Simulation summary

Calculations on VBC (space group P-6m2) with LDA yield a unit cell volume (3 atoms) of 21.86 Å³.

With HISS, we obtain for CdSrF4 (space group I41/a, no. 88) a volume of the unit cell of 356.0 Å³ and a number of atoms in the cell of 24.

Calculations on RbSb3O4I2 (space group P1, no. 1) with r²SCAN yield a unit cell volume (Z = 1) of 254.5 Å³ and a volume per atom of 25.45 Å³.

With HSE06, we obtain for NiSc (space group Pm-3m, no. 221) a volume of the unit cell (Z = 1) of 31.44 Å³.